At the r2SCAN meta-GGA level, strontium scandium tantalum oxide (Sr3ScTa2O9) (space group P-3m1) shows an a of 5.717 Å and a unit-cell edge length c of 7.003 Å.
At the DD-RSH-CAM level, interstitial Al in bismuth aluminum oxide (Bi3Al5O12) (space group Ia-3d) shows a (+3/+1) level relative to the valence band maximum of 3.68 eV and a (+3/+1) level's depth below the conduction band minimum of 1.51 eV.
Experiment gives LiBr (Fm-3m) a = 5.5 Å (rock-salt, powder X-ray diffraction). According to r2SCAN meta-GGA, rock salt lithium bromide (space group Fm-3m) has an a of 5.481 Å.
At the HSE06 hybrid DFT level, cesium rubidium silver arsenide (CsRb2Ag3As2) (space group R-3m) (-4.5% biaxial strain in the (0001) plane) shows a theoretical smallest valence-to-conduction band gap at the same k-point of 1.763 eV, a harmonic mean of the directional hole effective masses of 0.590 mₑ, an energy relative to the unstrained structure of 15.05 meV per atom and an average in-plane stress (tensile positive) of -1.842 GPa.
According to r2SCAN meta-GGA, MgTi3Rh4 (space group R-3m) has an average Bader charge of Mg of 1.58 e, an average Bader charge of Ti of 1.49 e and an average Bader charge of Rh of -1.51 e.
According to DFT (PBEsol), the (100) surface plane of strontium iron cobalt silicide (SrFeCoSi2) (space group I-4m2) (11.9 Å film) has an avg. NN distance r_NN of 2.401 Å, a height difference between the highest and lowest nuclei in the film of 10.29 Å and a smallest interatomic separation of 2.186 Å.
According to TM, a neutral vacancy on the C sublattice (site 1 of 2) in niobium titanium carbide (Nb2TiC3) (space group C2/m) (36-atom cell) has a DOS near E_F (about ±0.4 eV) of 0.310 states/eV per atom.
According to r2SCAN with HSE06 band edges, a K-for-Ba substitution in double perovskite barium indium tantalate has a (0/-1) level relative to the valence band maximum of 0.63 eV and a (0/-1) level's depth below the conduction band minimum of 5.25 eV.
At the r2SCAN meta-GGA level, lanthanum thulium indium oxide (La2TmInO6) (space group P2_1/c) (remark: 4f levels left out) shows a ΔE_hull of 0.0 meV per atom and a ρ of 7.59 g/cm³.
According to MACE-MPA-0+D3(BJ) (machine-learned potential), calcium aluminum selenide (Ca2Al2Se5) (space group P-3m1) (+0.5% biaxial strain in the (0001) plane) has a volume per atom of 25.9 Å3/atom.
According to r2SCAN+rVV10, C17H10BrNO4 (space group P2_1) has an EFG tensor eigenvalue V_zz for N of -2.22 ×10²¹ V/m², an electric field gradient asymmetry η at the nitrogen nucleus of 0.10, a size of the N NMR quadrupolar coupling C_Q of 1.10 MHz, a maximum nitrogen nuclear quadrupole resonance (NQR) frequency of 0.849 MHz, an EFG tensor eigenvalue V_zz for Br of 72.7 ×10²¹ V/m² and an electric field gradient asymmetry η at the bromine nucleus of 0.10.
According to vdW-DF2, BaCaPtO3 (space group C2/m) has a volume per atom of 16.8 Å3/atom.
According to r2SCAN meta-GGA, intermetallic Y3Mg2Au3 (space group P6_3/mcm) has a theoretical electronic band gap E_g with SOC included of 0.00 eV.
According to HSE06 + spin-orbit coupling, p-type carriers in chalcopyrite copper aluminium diselenide has a peak thermoelectric power factor per relaxation time at 300 K for a thermopower magnitude of 100 μV/K or more of 9.9 ×10¹⁰ W/(m K² s).
At the r2SCAN meta-GGA level, ordered Sr0.75Ca0.25O (space group Pm-3m) shows a magnetic moment per atom of 0.00 μB per atom.
At the r2SCAN meta-GGA level, ZrCoIn5 (space group P4/mmm) shows a bare intraband plasma frequency ħω_p of 4.40 eV, a smallest principal Drude plasma energy ħω_p of 3.25 eV, an energy of the lowest plasmon mode of 12.84 eV, an α_s (opaque sample) of 44 %, a luminous transmittance T_lum for a 10 nm thin film of 17 % and a hyperbolic window width of 0.00 eV.
At the HSE06+BSE level, CI3F3Si (space group C2/m) (at 3 GPa) shows a binding energy of the first direct exciton of 0.974 eV and a refractive index at 589 nm including excitonic effects of 2.037.
At the r2SCAN with HSE06 band edges level, a Tb-for-In substitution in copper indium aluminum sulfide (Cu2InAlS4) (space group I-42m) (in the growth that favours it most) shows a formation energy (charge 0, Fermi level at VBM) of 0.81 eV.
According to DFT-LDA, Pb substituting for Ag (3-fold site) in Ag2VAsO6 (space group P-1) (1 in 8) has a net magnetic moment of the simulation cell (spin only) of 0.973 μB and a largest local spin magnetic moment μ_spin of 0.247 μB.
At the r2SCAN meta-GGA level, plutonium(III) oxide (space group Ia-3) shows a K/G of 2.78, a longitudinal speed of sound of 4.15 km s⁻¹, a v_t of 2.05 km s⁻¹, a mean sound velocity v_m of 2.30 km s⁻¹, a Debye temperature of 268 K and a minimum lattice thermal conductivity of 0.70 W m-1 K-1.
According to r2SCAN meta-GGA, intermetallic CaLaCu2Ga2 (space group P-3m1) has an elastic constant C11 of 108 GPa, an elastic constant C12 of 59.5 GPa, an elastic constant C13 of 47.2 GPa, an elastic constant C33 of 58.9 GPa, an elastic constant C44 of 31.7 GPa and an elastic constant C14 of -2.2 GPa.
According to r2SCAN meta-GGA, SrIrO3 (space group C2/c) has a volume per atom of 13.5 Å3/atom.
According to HSE06 hybrid DFT, kyawthuite (SbBiO4) has a wavenumber of the lowest-lying optical phonon at the Brillouin zone centre (negative if imaginary) of 71.46 1/cm.
At the r2SCAN+rVV10 level, the (100) surface plane of zirconium titanium oxide (ZrTi2O) (space group Cmmm) shows a specific surface energy of 2.18 J/m².